First-principles data

r²SCAN gives K$_{2}$Am$_{2}$Ti$_{3}$O$_{10}$ (Fmm2) a per-atom electron population of the occupied Ti(3d) states of 2.0, a normalized first moment of the occupied Ti 3d projected density of states about the VBM of -4.44 eV, a per-atom electron population of the occupied O(2p) states of 4.9 and a normalized first moment of the occupied O 2p projected density of states about the VBM of -3.54 eV.

r²SCAN predicts that BaLaCuSi$_{3}$ (Fmmm) has a V/N of 23.1 Å^3/atom.

r²SCAN predicts that LaCu$_{4}$As$_{3}$ (P4/mmm) has a wavelength at the reflectance minimum of 430 nm and a reflectance R(λ$_{dip}$) of 37 %.

r²SCAN with spin–orbit coupling gives electrons in Bi$_{4}$GeTe$_{6}$S (P-3m1) (remark: The undoped crystal's own electrons and holes change the coefficient by 10 μV/K or more up to 10¹⁹ per cm³ at 300 K, up to 10¹⁹ at 600 K and up to 10²⁰ at 900 K, and the second set's often at heavier doping and lower temperature too. Those values hang on the gap, and on giving electrons and holes the same relaxation time. r2SCAN can close a real gap. HSE06 gives these bands a gap of 0.06 eV) an absolute Seebeck coefficient S(T = 900 K) at doping level N = 1e+20 cm⁻³ of -114 μV K⁻¹.